Calculated properties

Formula & Symmetry & System & Method & Remark & Result \\
\hline
CrFe2Co & P4/mmm & - & r2SCAN + spin-orbit coupling & - & Co orbital moment for magnetization along the c axis 0.054 μB; Cr orbital magnetic moment (spin quantization axis along a) -0.013 μB; Co orbital magnetic moment (spin quantization axis along a) 0.056 μB \\
ScPdZn4 & F-43m & neutral H interstitial defect (H_{i}), 24-atom cell & HSE12s & - & density of electronic states g(E) within roughly 0.4 eV on either side of the Fermi level 0.427 states/eV per atom \\
Hf2GeSiO8 & P2/m & on the lattice of Hf2SnSiO8 & GGA-PBEsol & - & CBM effective mass 0.38 m_e \\
Ga5As3S3 & Pmm2 & - & HSE06 with spin-orbit coupling where it matters, averaged at 300 K, over all directions & - & average hole effective mass (HSE06) 0.29 m_e \\
(100) CaCu2Zn2 surface & I4/mmm & 6.2 Å film & HSE & - & calculated band gap E_g 0.00 eV \\
(0001) Co2Si3 surface & P-3m1 & 18.5 Å film & LDA & - & density of electronic states g(E) within roughly 0.2 eV on either side of the Fermi level 0.468 states/eV per atom; degree of spin polarisation around E_F 1.83 %; largest single-site spin moment (m_max) 0.276 μB \\
cupric selenite (CuSeO3) & P-1 & at 4 GPa & r2SCAN+D3(BJ) & not the ground state & lowest optical phonon frequency at Γ (imaginary shown as negative) 100.6 1/cm \\
Y3TaO7 & P-1 & - & r²SCAN & - & heat of formation -3.72 eV atom⁻¹ \\
HgZr(AsO4)2 & C2/m & - & r²SCAN & - & effective mass m_n* for electrons 9° away from [101] 0.49 m_e; electron effective mass along b 0.75 m_e; effective mass m_n* for electrons 18° away from [10−1] 0.92 m_e \\
Cd4Te3Se & P-43m & - & r²SCAN & - & r2SCAN gap without SOC 1.07 eV \\
orthorhombic gadolinium(III) fluoride & - & at 600 K & r²SCAN & - & 50% quantile of the κ_L-weighted phonon frequency distribution 62 1/cm; 90% quantile of the κ_L-weighted phonon frequency distribution 193 1/cm \\
Rb3Cd2MnBr9 & P-3m1 & - & r2SCAN+U+rVV10 & - & magnetic moment 0.00 Bohr magnetons per atom \\